Simulation summary

Crystal, Symmetry, Functional, Result
MgIn₅Ga, P4/mmm, DFT-r2SCAN, second-order elastic constant C11 54.7 GPa; second-order elastic constant C12 35.4 GPa; second-order elastic constant C13 38.0 GPa; second-order elastic constant C33 59.9 GPa; second-order elastic constant C44 3.4 GPa; second-order elastic constant C66 13.5 GPa
Ti2TaAlC2, P63/mmc, DFT-r2SCAN, second-order elastic constant C11 369 GPa; second-order elastic constant C12 93.1 GPa; second-order elastic constant C13 99.9 GPa; second-order elastic constant C33 309 GPa; second-order elastic constant C44 141 GPa
RhSiTe₃, R3̄, r²SCAN+rVV10, second-order elastic constant C11 129 GPa; second-order elastic constant C12 38.6 GPa; second-order elastic constant C13 17.6 GPa; second-order elastic constant C33 27.0 GPa; second-order elastic constant C44 9.5 GPa; second-order elastic constant C14 -0.3 GPa
Co₄GaAl₃, Pmmm, DFT-r2SCAN, second-order elastic constant C11 260 GPa; second-order elastic constant C12 114 GPa; second-order elastic constant C13 114 GPa; second-order elastic constant C22 368 GPa; second-order elastic constant C23 68.2 GPa; second-order elastic constant C33 368 GPa
Y₅AlSe₄, I4/m, DFT-r2SCAN, second-order elastic constant C16 20.2 GPa
Ca₂NiSbO₆, P1̄, r²SCAN+U, second-order elastic constant C11 247 GPa; second-order elastic constant C12 99.8 GPa; second-order elastic constant C22 244 GPa; second-order elastic constant C23 95.8 GPa; second-order elastic constant C33 286 GPa
Ba₅Te₄S, Immm, r²SCAN+rVV10, second-order elastic constant C44 12.6 GPa; second-order elastic constant C55 36.1 GPa; second-order elastic constant C66 12.8 GPa
Ca2AgIn3, Pmm2, DFT-r2SCAN, second-order elastic constant C11 53.9 GPa; second-order elastic constant C12 23.7 GPa; second-order elastic constant C13 18.6 GPa; second-order elastic constant C22 109 GPa; second-order elastic constant C23 39.0 GPa; second-order elastic constant C33 116 GPa
Ca₄Pd₃Ag, P4/mmm, DFT-r2SCAN, second-order elastic constant C11 89.8 GPa; second-order elastic constant C12 38.3 GPa; second-order elastic constant C13 39.5 GPa; second-order elastic constant C33 86.4 GPa; second-order elastic constant C44 25.5 GPa; second-order elastic constant C66 25.1 GPa
Bi₃FeO₇, P2₁, r²SCAN+U, second-order elastic constant C44 65.5 GPa; second-order elastic constant C55 56.6 GPa; second-order elastic constant C66 52.9 GPa; second-order elastic constant C15 8.9 GPa; second-order elastic constant C25 -4.0 GPa; second-order elastic constant C35 5.2 GPa
Pr₄N₂Se₃, C2/c, DFT-r2SCAN, second-order elastic constant C46 9.4 GPa
C6H6KLiO7, P-1, r²SCAN+rVV10, second-order elastic constant C44 18.4 GPa; second-order elastic constant C55 6.7 GPa; second-order elastic constant C66 34.9 GPa; second-order elastic constant C14 -4.3 GPa; second-order elastic constant C15 0.4 GPa; second-order elastic constant C16 -34.3 GPa
Y₁₂In₃Al, P4/mmm, DFT-r2SCAN, second-order elastic constant C11 85.4 GPa; second-order elastic constant C12 30.8 GPa; second-order elastic constant C13 30.8 GPa; second-order elastic constant C33 85.2 GPa; second-order elastic constant C44 34.4 GPa; second-order elastic constant C66 34.5 GPa
Cu₄In₃AlSe₈, P1, DFT-r2SCAN, second-order elastic constant C11 83.7 GPa; second-order elastic constant C12 53.6 GPa; second-order elastic constant C13 53.4 GPa; second-order elastic constant C22 97.1 GPa; second-order elastic constant C23 41.0 GPa; second-order elastic constant C33 96.5 GPa
BaNi2P2, I4/mmm, DFT-r2SCAN, second-order elastic constant C11 164 GPa; second-order elastic constant C12 15.8 GPa; second-order elastic constant C13 63.3 GPa; second-order elastic constant C33 113 GPa; second-order elastic constant C44 45.6 GPa; second-order elastic constant C66 27.6 GPa
Rb4Ge3B6O17, Cc, DFT-r2SCAN, second-order elastic constant C46 1.8 GPa
TaWB2, Amm2, DFT-r2SCAN, second-order elastic constant C44 253 GPa; second-order elastic constant C55 203 GPa; second-order elastic constant C66 268 GPa
VPt2Au, P4/mmm, DFT-r2SCAN, second-order elastic constant C11 355 GPa; second-order elastic constant C12 116 GPa; second-order elastic constant C13 146 GPa; second-order elastic constant C33 254 GPa; second-order elastic constant C44 54.6 GPa; second-order elastic constant C66 43.7 GPa
V₁₀Si₆B, P3̄1m, DFT-r2SCAN, second-order elastic constant C11 431 GPa; second-order elastic constant C12 126 GPa; second-order elastic constant C13 98.0 GPa; second-order elastic constant C33 413 GPa; second-order elastic constant C44 135 GPa; second-order elastic constant C15 18.2 GPa
La₂PtCu, Pmc2₁, DFT-r2SCAN, second-order elastic constant C11 95.5 GPa; second-order elastic constant C12 64.6 GPa; second-order elastic constant C13 55.3 GPa; second-order elastic constant C22 86.5 GPa; second-order elastic constant C23 58.1 GPa; second-order elastic constant C33 95.6 GPa
Zr₃TaS₈, R3̄m, r²SCAN+rVV10, second-order elastic constant C11 147 GPa; second-order elastic constant C12 32.1 GPa; second-order elastic constant C13 11.5 GPa; second-order elastic constant C33 38.3 GPa; second-order elastic constant C44 6.1 GPa; second-order elastic constant C14 1.1 GPa
LaY₂N₃, C2/m, DFT-r2SCAN, second-order elastic constant C11 287 GPa; second-order elastic constant C12 86.2 GPa; second-order elastic constant C13 84.1 GPa; second-order elastic constant C22 283 GPa; second-order elastic constant C23 84.1 GPa; second-order elastic constant C33 298 GPa
NiRhIr, Imm2, DFT-r2SCAN, second-order elastic constant C44 174 GPa; second-order elastic constant C55 105 GPa; second-order elastic constant C66 193 GPa
Ba₂NiTe₄O₁₀Cl₂, P1̄, r²SCAN+U, second-order elastic constant C24 -8.8 GPa; second-order elastic constant C25 -5.3 GPa; second-order elastic constant C26 8.6 GPa; second-order elastic constant C34 -4.3 GPa; second-order elastic constant C35 -6.9 GPa; second-order elastic constant C36 6.5 GPa